{"compound": "Mg3CdPd6Si2", "space_group": "No. 160", "method": "PET-MAD-S 1.6 (machine-learned potential)", "cell volume (hexagonal axes) [Å³]": 583.4, "number of formula units Z": 3, "volume per atom [Å³]": 16.21}
{"compound": "CsCl-type YZn", "method": "PET-OMat-S (machine-learned potential)", "cell volume [Å³]": 45.84, "number of atoms in the cell": 2}
{"compound": "triclinic copper tungstate", "space_group": "No. 2", "method": "r2SCAN", "remark": "not the ground state", "cell volume (Z = 2) [Å³]": 133.5}
{"compound": "KLa4In2N3", "space_group": "No. 166", "method": "PBEsol", "cell volume (hexagonal axes, 30 atoms) [Å³]": 723.6}
{"compound": "Li2Cu2O(SO4)2", "space_group": "No. 84", "method": "r2SCAN+U", "cell volume (30 atoms) [Å³]": 351.6, "volume per atom [Å³]": 11.72}
{"compound": "KCdGaS3", "space_group": "No. 17", "method": "r2SCAN", "cell volume [Å³]": 316.7, "number of atoms in the cell": 12}
{"compound": "Cu2ZnSnSeS3", "space_group": "No. 8", "method": "r2SCAN", "cell volume [Å³]": 329.1, "number of atoms in the cell": 16}
{"compound": "Y2ScAlN4", "space_group": "No. 166", "method": "PBE", "cell volume (hexagonal axes) [Å³]": 297.3, "number of atoms in the cell": 24, "volume per atom [Å³]": 12.39}
{"compound": "ZrVO4", "space_group": "No. 65", "method": "r2SCAN+U", "cell volume [Å³]": 136.0, "number of atoms in the cell": 12}
{"compound": "Cr3SiO8", "space_group": "No. 47", "method": "PBE", "cell volume (Z = 1) [Å³]": 111.2}
{"compound": "HfTiNb2N4", "space_group": "No. 25", "method": "PET-MAD-S 1.6 (machine-learned potential)", "cell volume (8 atoms) [Å³]": 85.92}
{"compound": "SrCu4Ag", "space_group": "No. 160", "method": "PBEsol", "cell volume (hexagonal axes) [Å³]": 296.0, "number of formula units Z": 3}
{"compound": "Cs2Y2S3Te", "space_group": "No. 156", "method": "r2SCAN", "cell volume [Å³]": 251.5, "number of formula units Z": 1}
{"compound": "LiLaMg2", "space_group": "No. 225", "method": "r2SCAN", "cell volume (16 atoms) [Å³]": 426.6, "volume per atom [Å³]": 26.66}
{"compound": "C2H7ClN4O4Se", "space_group": "P-1", "method": "HSE06+D3", "cell volume [Å³]": 418.4, "number of formula units Z": 2}
{"compound": "In4Al2P3As3", "space_group": "P3m1", "method": "HSE06", "cell volume (12 atoms) [Å³]": 302.1}
{"compound": "TbFe6In4Si2", "space_group": "No. 191", "method": "PBE", "cell volume [Å³]": 203.3, "number of atoms in the cell": 13}
{"compound": "ScAl2N3", "space_group": "No. 44", "method": "PBEsol", "cell volume [Å³]": 139.6, "number of formula units Z": 2}
{"compound": "Ba2CoAuN", "space_group": "No. 123", "method": "HSE06", "cell volume [Å³]": 116.5, "number of formula units Z": 1}
{"compound": "ZrMo5Ge2", "space_group": "P-4m2", "method": "r2SCAN+SOC", "cell volume (Z = 1) [Å³]": 125.8}
{"compound": "BaCaAg2As2", "space_group": "No. 12", "method": "HISS+SOC", "cell volume [Å³]": 299.3, "number of formula units Z": 2}
{"compound": "tetragonal platinum(II) sulfide", "method": "r2SCAN", "cell volume [Å³]": 74.71, "number of formula units Z": 2, "volume per atom [Å³]": 18.68}
{"compound": "ScPd2Pb", "space_group": "Fm-3m", "method": "MS1", "cell volume [Å³]": 291.1, "number of formula units Z": 4}
{"compound": "Ba3GeO5", "space_group": "No. 140", "method": "PBE", "cell volume (36 atoms) [Å³]": 639.4, "volume per atom [Å³]": 17.76}
{"compound": "Mg5PdAl", "space_group": "No. 123", "method": "PET-OMat-S (machine-learned potential)", "cell volume [Å³]": 144.9, "number of formula units Z": 1, "volume per atom [Å³]": 20.69}
{"compound": "CsCl-type cobalt monosilicide", "space_group": "No. 221", "method": "PET-OMat-S (machine-learned potential)", "cell volume [Å³]": 21.60, "number of formula units Z": 1, "volume per atom [Å³]": 10.80}
{"compound": "Ti2CN", "space_group": "P4/mmm", "method": "PBE", "cell volume [Å³]": 39.40, "number of formula units Z": 1}
{"compound": "ZrSi3C2Ge2", "space_group": "No. 156", "method": "rev-vdW-DF2", "cell volume [Å³]": 124.4, "number of atoms in the cell": 8}
{"compound": "CoS2", "space_group": "Pnnm", "method": "r2SCAN+rVV10", "cell volume [Å³]": 85.68, "number of atoms in the cell": 6}
{"compound": "Mg24CrV5O30", "space_group": "C2/m", "method": "r2SCAN+U", "cell volume (120 atoms) [Å³]": 1140}
{"compound": "TiNbC", "space_group": "No. 156", "method": "r2SCAN", "cell volume [Å³]": 40.61, "number of atoms in the cell": 3}
{"compound": "RhIrPt14", "space_group": "Amm2", "method": "r2SCAN", "cell volume (32 atoms) [Å³]": 486.4}